[r2SCAN] tetragonal BaCu2Sb2 (space group No. 129): ħω_ph at 50% of cumulative ρ(77 K) = 10 meV
[r2SCAN] rhombohedral Pd3Se2 (space group No. 155): ħω_ph at 50% of cumulative ρ(77 K) = 13 meV
[r2SCAN] hexagonal BaPt3Cu2 (space group No. 191): ħω_ph at 50% of cumulative ρ(77 K) = 10 meV
[PBEsol + spin-orbit coupling] cubic Ba3Ir4Sn4 (space group No. 217): ħω_ph at 50% of cumulative ρ(77 K) = 10 meV